Calculated properties

Calculations on tetragonal SSeTe2Zn4 (space group P-42m, tetragonal) with Stillinger-Weber (force field) yield a unit-cell volume of 199.4 Å³ and a number of atoms in the cell of 8.

Calculations on In$_{5}$CuBa (space group No. 123) with DFT (r2SCAN) yield a unit cell volume of 185.1 Å³ and a number of atoms in the cell of 7.

With DFT (r2SCAN), we obtain for PbMgLi$_{2}$ (space group No. 225) a unit cell volume of 309.1 Å³ and a number of atoms in the cell of 16.

With DFT (PBEsol), we obtain for PbNb$_{2}$ (space group No. 139) a unit cell volume of 116.4 Å³ and a number of atoms in the cell of 6.

With SevenNet-0 (machine-learned potential), we obtain for Ge$_{2}$AsP (space group No. 109) a volume of the unit cell of 324.7 Å³ and a number of formula units Z of 4.

With r2SCAN+rVV10, we obtain for C6H14N4 (space group C2/c) a volume of the unit cell of 778.6 Å³ and a number of atoms in the cell of 96.

Calculations on AuAgY$_{2}$Ca$_{2}$Se$_{2}$Te$_{4}$ (space group No. 38) with DFT (PBEsol) yield a volume of the conventional unit cell (Z = 2) of 628.8 Å³.

Calculations on CNCl (space group Pmmn) with revPBE+D3 yield a unit cell volume (Z = 2) of 123.6 Å³ and a volume per atom of 20.60 Å³.